According to DFT (r2SCAN), Co$_{2}$Rh$_{5}$Pt$_{2}$ in C2/m has a N_3d(E$_{F}$) of Co in states/(eV·Co atom) of 0.85, a N_4d(E$_{F}$) of Rh in states/(eV·Rh atom) of 1.11 and a N_5d(E$_{F}$) of Pt in states/(eV·Pt atom) of 0.61.
According to DFT (r2SCAN), Y3Ag8 in C2/m has a N_4d(E$_{F}$) of Y in states/(eV·Y atom) of 0.96 and a N_4d(E$_{F}$) of Ag in states/(eV·Ag atom) of 0.046.
According to DFT (r2SCAN), Sc$_{2}$MgAl in P4/mmm has a N_3d(E$_{F}$) of Sc in states/(eV·Sc atom) of 0.86 and a N_3p(E$_{F}$) of Al in states/(eV·Al atom) of 0.18.
At the DFT (r2SCAN) level, ordered W$_{0.1875}$Mo$_{0.8125}$ in Amm2 shows a N_5d(E$_{F}$) of W in states/(eV·W atom) of 0.35 and a N_4d(E$_{F}$) of Mo in states/(eV·Mo atom) of 0.44.
According to DFT (r2SCAN), CaMnNiGe$_{2}$ in I-4m2 has a N_3d(E$_{F}$) of Ca in states/(eV·Ca atom) of 0.19, a N_3d(E$_{F}$) of Mn in states/(eV·Mn atom) of 0.44, a N_3d(E$_{F}$) of Ni in states/(eV·Ni atom) of 0.59, a N_4s(E$_{F}$) of Ge in states/(eV·Ge atom) of 0.026 and a N_4p(E$_{F}$) of Ge in states/(eV·Ge atom) of 0.28.
According to DFT (r2SCAN), Y2Sc in R3m has a N_4d(E$_{F}$) of Y in states/(eV·Y atom) of 0.71 and a N_3d(E$_{F}$) of Sc in states/(eV·Sc atom) of 0.74.
According to DFT (r2SCAN), YbNi in Pnma has a N_5d(E$_{F}$) of Yb in states/(eV·Yb atom) of 0.31, a N_4f(E$_{F}$) of Yb in states/(eV·Yb atom) of 3.26 and a N_3d(E$_{F}$) of Ni in states/(eV·Ni atom) of 0.42.
According to r²SCAN+rVV10, NiRhSb$_{6}$ in C2/m has a N_3d(E$_{F}$) of Ni in states/(eV·Ni atom) of 0.63, a N_4d(E$_{F}$) of Rh in states/(eV·Rh atom) of 0.38, a N_5s(E$_{F}$) of Sb in states/(eV·Sb atom) of 0.071 and a N_5p(E$_{F}$) of Sb in states/(eV·Sb atom) of 0.23.
At the DFT (r2SCAN) level, SrRhPt$_{2}$Ga$_{4}$ in R-3m shows a N_4d(E$_{F}$) of Sr in states/(eV·Sr atom) of 0.38, a N_4d(E$_{F}$) of Rh in states/(eV·Rh atom) of 0.72, a N_5d(E$_{F}$) of Pt in states/(eV·Pt atom) of 0.38, a N_4s(E$_{F}$) of Ga in states/(eV·Ga atom) of 0.081 and a N_4p(E$_{F}$) of Ga in states/(eV·Ga atom) of 0.34.
At the DFT (r2SCAN) level, Ni$_{4}$FeS$_{4}$ in I-42m shows a N_3d(E$_{F}$) of Ni in states/(eV·Ni atom) of 0.88, a N_3d(E$_{F}$) of Fe in states/(eV·Fe atom) of 0.23 and a N_3p(E$_{F}$) of S in states/(eV·S atom) of 0.34.
According to r²SCAN+U, SrCr3(BO3)4 in R32 has a N_4d(E$_{F}$) of Sr in states/(eV·Sr atom) of 0.039, a N_3d(E$_{F}$) of Cr in states/(eV·Cr atom) of 0.96, a N_2p(E$_{F}$) of B in states/(eV·B atom) of 0.015 and a N_2p(E$_{F}$) of O in states/(eV·O atom) of 0.22.
According to DFT (r2SCAN), pyrochlore Gd$_{2}$Ir$_{2}$O$_{7}$ has a N_5d(E$_{F}$) of Gd in states/(eV·Gd atom) of 0.030, a N_4f(E$_{F}$) of Gd in states/(eV·Gd atom) of 0.007, a N_5d(E$_{F}$) of Ir in states/(eV·Ir atom) of 0.93 and a N_2p(E$_{F}$) of O in states/(eV·O atom) of 0.12.
At the DFT (r2SCAN) level, Hf4Ti2Al3N3 in C2/c shows a N_5d(E$_{F}$) of Hf in states/(eV·Hf atom) of 0.47, a N_3d(E$_{F}$) of Ti in states/(eV·Ti atom) of 0.81, a N_3p(E$_{F}$) of Al in states/(eV·Al atom) of 0.16 and a N_2p(E$_{F}$) of N in states/(eV·N atom) of 0.051.
At the DFT (r2SCAN) level, NiCu in Pmma shows a N_3d(E$_{F}$) of Ni in states/(eV·Ni atom) of 1.18 and a N_3d(E$_{F}$) of Cu in states/(eV·Cu atom) of 0.21.
At the DFT (r2SCAN) level, Y2RhPt in Fm-3m shows a N_4d(E$_{F}$) of Y in states/(eV·Y atom) of 0.37, a N_4d(E$_{F}$) of Rh in states/(eV·Rh atom) of 0.35 and a N_5d(E$_{F}$) of Pt in states/(eV·Pt atom) of 0.21.
At the DFT (r2SCAN) level, Ca5Pd in Pnma shows a N_3d(E$_{F}$) of Ca in states/(eV·Ca atom) of 0.56 and a N_4d(E$_{F}$) of Pd in states/(eV·Pd atom) of 0.071.
According to DFT (r2SCAN), Ir2CuAl8 in Immm has a N_5d(E$_{F}$) of Ir in states/(eV·Ir atom) of 0.14, a N_3d(E$_{F}$) of Cu in states/(eV·Cu atom) of 0.087 and a N_3p(E$_{F}$) of Al in states/(eV·Al atom) of 0.14.
According to DFT (r2SCAN), BaPd2GeSb in P4/nmm has a N_5d(E$_{F}$) of Ba in states/(eV·Ba atom) of 0.51, a N_4d(E$_{F}$) of Pd in states/(eV·Pd atom) of 0.33, a N_4s(E$_{F}$) of Ge in states/(eV·Ge atom) of 0.070, a N_4p(E$_{F}$) of Ge in states/(eV·Ge atom) of 0.52, a N_5s(E$_{F}$) of Sb in states/(eV·Sb atom) of 0.031 and a N_5p(E$_{F}$) of Sb in states/(eV·Sb atom) of 0.68.
At the r²SCAN+rVV10 level, CuNb$_{2}$Te$_{4}$ in P3m1 shows a N_3d(E$_{F}$) of Cu in states/(eV·Cu atom) of 0.076, a N_4d(E$_{F}$) of Nb in states/(eV·Nb atom) of 1.24, a N_5s(E$_{F}$) of Te in states/(eV·Te atom) of 0.010 and a N_5p(E$_{F}$) of Te in states/(eV·Te atom) of 0.15.
At the r²SCAN+rVV10 level, BaBi$_{3}$ in Cmcm shows a N_5d(E$_{F}$) of Ba in states/(eV·Ba atom) of 0.36, a N_6s(E$_{F}$) of Bi in states/(eV·Bi atom) of 0.038 and a N_6p(E$_{F}$) of Bi in states/(eV·Bi atom) of 0.52.
According to DFT (r2SCAN), AuZnIn$_{4}$ in P4/mmm has a N_5d(E$_{F}$) of Au in states/(eV·Au atom) of 0.082, a N_3d(E$_{F}$) of Zn in states/(eV·Zn atom) of 0.012, a N_5s(E$_{F}$) of In in states/(eV·In atom) of 0.12 and a N_5p(E$_{F}$) of In in states/(eV·In atom) of 0.34.
At the DFT (r2SCAN) level, MoFeRh$_{6}$ in P4/mmm shows a N_4d(E$_{F}$) of Mo in states/(eV·Mo atom) of 0.61, a N_3d(E$_{F}$) of Fe in states/(eV·Fe atom) of 0.35 and a N_4d(E$_{F}$) of Rh in states/(eV·Rh atom) of 0.61.
At the r²SCAN+rVV10 level, AgGe$_{2}$SbTe$_{4}$ in Fmm2 shows a N_5p(E$_{F}$) of Te in states/(eV·Te atom) of 0.009.
At the DFT (r2SCAN) level, TiNbB4 in Immm shows a N_3d(E$_{F}$) of Ti in states/(eV·Ti atom) of 0.58, a N_4d(E$_{F}$) of Nb in states/(eV·Nb atom) of 0.55 and a N_2p(E$_{F}$) of B in states/(eV·B atom) of 0.065.
At the DFT (r2SCAN) level, BaPd$_{2}$GaSn in P4/nmm shows a N_5d(E$_{F}$) of Ba in states/(eV·Ba atom) of 0.62, a N_4d(E$_{F}$) of Pd in states/(eV·Pd atom) of 0.26, a N_4s(E$_{F}$) of Ga in states/(eV·Ga atom) of 0.040, a N_4p(E$_{F}$) of Ga in states/(eV·Ga atom) of 0.89, a N_5s(E$_{F}$) of Sn in states/(eV·Sn atom) of 0.058 and a N_5p(E$_{F}$) of Sn in states/(eV·Sn atom) of 0.72.
At the DFT (r2SCAN) level, SrNi$_{2}$Si in Pmmn shows a N_4d(E$_{F}$) of Sr in states/(eV·Sr atom) of 0.22, a N_3d(E$_{F}$) of Ni in states/(eV·Ni atom) of 0.32 and a N_3p(E$_{F}$) of Si in states/(eV·Si atom) of 0.25.
According to DFT (r2SCAN), Ag$_{2}$Ga$_{2}$Sn in P4/mbm has a N_4d(E$_{F}$) of Ag in states/(eV·Ag atom) of 0.060, a N_4s(E$_{F}$) of Ga in states/(eV·Ga atom) of 0.15, a N_4p(E$_{F}$) of Ga in states/(eV·Ga atom) of 0.30, a N_5s(E$_{F}$) of Sn in states/(eV·Sn atom) of 0.090 and a N_5p(E$_{F}$) of Sn in states/(eV·Sn atom) of 0.45.
At the DFT (r2SCAN) level, CaY$_{5}$Mg$_{4}$ in P4/mmm shows a N_3d(E$_{F}$) of Ca in states/(eV·Ca atom) of 0.55 and a N_4d(E$_{F}$) of Y in states/(eV·Y atom) of 1.26.
According to DFT (r2SCAN), YSe$_{2}$ in P4/nmm has a N_4d(E$_{F}$) of Y in states/(eV·Y atom) of 0.040 and a N_4p(E$_{F}$) of Se in states/(eV·Se atom) of 0.16.
According to DFT (r2SCAN), Mg$_{10}$Ir$_{19}$B$_{16}$ in I-43m has a N_5d(E$_{F}$) of Ir in states/(eV·Ir atom) of 0.31 and a N_2p(E$_{F}$) of B in states/(eV·B atom) of 0.17.
According to DFT (r2SCAN), Ta$_{2}$V in Cmcm has a N_5d(E$_{F}$) of Ta in states/(eV·Ta atom) of 0.33 and a N_3d(E$_{F}$) of V in states/(eV·V atom) of 0.63.
At the DFT (r2SCAN) level, Sc$_{3}$Ru$_{2}$Cu in P4/mmm shows a N_3d(E$_{F}$) of Sc in states/(eV·Sc atom) of 0.51, a N_4d(E$_{F}$) of Ru in states/(eV·Ru atom) of 0.29 and a N_3d(E$_{F}$) of Cu in states/(eV·Cu atom) of 0.086.